{"compound": "AlSc₃", "space_group": "P6₃/mmc", "method": "r2SCAN, with independent particles", "k_film(193 nm)": 2.24, "real part of the film's complex refractive index at 193 nm": 1.53}
{"compound": "As₄Cd₂SiSn", "space_group": "I-4", "system": "CB electrons", "method": "HSE06 with spin–orbit coupling", "Seebeck coefficient at 900 K and a carrier concentration of 1e+18 cm⁻³ [μV/K]": -301, "Seebeck coefficient at 900 K and a carrier concentration of 1e+19 cm⁻³ [μV/K]": -136}
{"compound": "Ca4Ru2O9", "space_group": "P21/c", "system": "(100) surface, ending in half a plane of Ca over O and Ca, from the bulk band edges", "method": "HSE06", "E_vac − E_VBM [eV]": 3.8}
{"compound": "Cu2NiSnO4", "space_group": "P2/m", "method": "r2SCAN+U", "average electron effective mass [m_e]": 0.59}
{"compound": "AuSe₂V", "space_group": "P6₃/mmc", "method": "HSE06", "calculated direct band gap [eV]": 1.55}
{"compound": "CrHfSn₂", "space_group": "I4/mmm", "method": "r²SCAN", "largest atomic magnetic moment [μ_B]": 3.49, "magnetization [T]": 0.00, "magnitude of the spin polarization at the Fermi level [%]": 0.00, "lowest energy among non-FM spin configurations, referenced to FM [meV per magnetic atom]": -300}
{"compound": "Mg₂ScSr", "space_group": "P4/mmm", "method": "r²SCAN", "Sc local moment [μ_B]": 0.18}
{"compound": "AuI₄NaO₁₂", "space_group": "P1", "system": "interstitial H atom", "method": "HSE06", "(1+/0) CTL above the VBM [eV]": 2.62, "(1+/0) CTL below the CBM [eV]": 0.97, "(0/1-) CTL above the VBM [eV]": 3.13, "(0/1-) CTL below the CBM [eV]": 0.46}